trigonal zirconium silicon telluride (ZrSiTe) [P-3m1] | r²SCAN+rVV10 | conventional cell volume: 139.6 Å³ | number of formula units Z: 2 | volume per atom: 23.26 Å³
monoclinic LiBi3O3SICl [P21/m] | r²SCAN+rVV10 | conventional cell volume (20 atoms): 400.6 Å³ | volume per atom: 20.03 Å³
MoMnCo [Imma] | DFT (r2SCAN) | conventional cell volume (Z = 4): 150.5 Å³ | volume per atom: 12.54 Å³
Mg2SeS [P4/mmm] | DFT (r2SCAN) | conventional cell volume: 75.87 Å³ | number of formula units Z: 1 | volume per atom: 18.97 Å³
tetragonal Sr2Nb5O9 [P4/mmm] | BEEF-vdW | conventional cell volume: 213.0 Å³ | number of atoms in the cell: 16
cubic Ti2MoRh [Pm-3m] | MACE-MPA-0 (machine-learned potential) | conventional cell volume (Z = 4): 243.8 Å³
Pd2B [Pnnm] | DFT-PBEsol | conventional cell volume (6 atoms): 74.44 Å³ | volume per atom: 12.41 Å³
NaPu(PO4)2 [C2/m] | DFT (r2SCAN) | conventional cell volume (Z = 2): 345.6 Å³
hexagonal Y3InN [P63/mmc] | DFT (r2SCAN) | conventional cell volume: 230.0 Å³ | number of formula units Z: 2 | volume per atom: 23.00 Å³
GaBN2 [R3m] | DFT-PBEsol | conventional cell volume (hexagonal axes): 102.7 Å³ | number of formula units Z: 3
rhombohedral Ti3VTe8 [R-3m] | r²SCAN+D3(BJ) | conventional cell volume (hexagonal axes): 993.8 Å³ | number of atoms in the cell: 36
tetragonal AgCo3CuAl3 [P4mm] | DFT-PBEsol | conventional cell volume (Z = 1): 102.3 Å³